Simulation summary

| compound | space group | case | theory | remark | magnetic moment [Bohr magnetons per atom] | measured |
|---|---|---|---|---|---|---|
| Co4NiGa | P-6 | - | r2SCAN meta-GGA | - | 1.23 | - |
| RbNbWO6 | P212121 | - | r2SCAN meta-GGA | - | 0.00 | - |
| TlIn3Br4 | Amm2 | - | optB86b-vdW | - | 0.00 | - |
| GdRh4Cd5 | P4/m | - | r2SCAN meta-GGA | - | 0.70 | - |
| Ti3Nb3HgIn | P4mm | - | r2SCAN meta-GGA | - | 0.00 | - |
| CsRbTe | F-43m | - | r2SCAN meta-GGA | - | 0.00 | - |
| CsTaO2(OH)2 | Ama2 | - | r2SCAN meta-GGA | - | 0.00 | - |
| BiBO3 | P21/c | - | r2SCAN meta-GGA | - | 0.00 | - |
| LiBeB2C2 | P63/mmc | - | r2SCAN meta-GGA | - | 0.00 | - |
| SrSiF6 | I4/m | - | r2SCAN0 | - | 0.00 | - |
| CsZn4SnAs2 | P4/mmm | - | r2SCAN meta-GGA | - | 0.00 | - |
| L12 FeNi3 | Pm-3m | +1% uniaxial strain along [001] | optB88-vdW | - | 1.16 | unstrained FeNi3 (Cu3Au type, Pm-3m): saturation moment per atom 1.2 μB (ordered, approximate) |
| KMnO2 | P-4m2 | - | r2SCAN meta-GGA | - | 0.25 | - |
| Rb2H2TeO5 | P-1 | - | r2SCAN meta-GGA | - | 0.00 | - |
| Na2YCuSe3 | P63/mmc | - | HSE06 hybrid DFT | - | 0.00 | - |
| ordered Ba0.5Ca0.5TiN2 | P4/nmm | - | r2SCAN meta-GGA | - | 0.00 | - |
| hexagonal Na3P | - | - | r2SCAN meta-GGA | - | 0.00 | - |
| BaIrH7 | Imm2 | - | r2SCAN meta-GGA | - | 0.00 | - |
| Hf3ZrBN3 | Pm-3m | - | r2SCAN meta-GGA | - | 0.00 | - |
| KOH | P21/c | - | HSE06 hybrid DFT | - | 0.00 | - |
| CeAlSi2 | P-3m1 | - | r2SCAN meta-GGA | the magnetic order is undecided | 0.25 | - |
| Nb2PtC | P63/mmc | - | r2SCAN meta-GGA | - | 0.00 | - |
| KVO2F | Pmm2 | - | r2SCAN meta-GGA | - | 0.00 | - |
| MnPS3 | C2/m | - | r2SCAN+rVV10 | - | 0.00 | - |
| HgS2O7 | P21/c | - | HSE06+D3 | - | 0.00 | - |
| Mn2Se3 | R-3c | - | r2SCAN meta-GGA | - | 1.60 | - |
| LaNiAcO4 | I4mm | - | r2SCAN+U | - | 0.00 | - |
| KP3S2 | P21/m | - | r2SCAN meta-GGA | - | 0.00 | - |
| Th2PtAg2Hg | P-6m2 | - | r2SCAN meta-GGA | - | 0.00 | - |
| CaY3Si | Pm-3m | - | DFT (PBE) | - | 0.00 | - |
| KNH2 | P21/m | - | r2SCAN+D3 | - | 0.00 | - |
| Mn3Co5B2 | P4/mbm | - | r2SCAN meta-GGA | the magnetic order is undecided | 1.26 | - |